Simulation summary

Bi$_{2}$HgInSb$_{2}$ (Pm); r²SCAN; conventional cell volume 184.9 Å³; number of formula units Z 1; volume per atom 30.81 Å³
Y5CuS4 (I4/m); HSE06; conventional cell volume 427.4 Å³; number of atoms in the cell 20; volume per atom 21.37 Å³
TaV$_{2}$HfC$_{4}$ (Pmm2); PBEsol; conventional cell volume 81.64 Å³; number of atoms in the cell 8; volume per atom 10.21 Å³
AlTaO4 (Pbcn); MACE-MPA-0 (machine-learned potential); conventional cell volume (24 atoms) 248.0 Å³
SrPt2Ge (R-3m); r²SCAN; conventional cell volume (hexagonal axes, Z = 3) 264.9 Å³
Pb$_{2}$SrSb$_{2}$ (P-3m1); r²SCAN; conventional cell volume (Z = 1) 184.2 Å³; volume per atom 36.85 Å³
Ti$_{2}$SrBaO$_{6}$ (Amm2); rigid-ion Morse (force field) (remark: doubtful); conventional cell volume (20 atoms) 249.0 Å³; volume per atom 12.45 Å³
PdSrAs (P-6m2); sX-LDA; conventional cell volume 67.14 Å³; number of formula units Z 1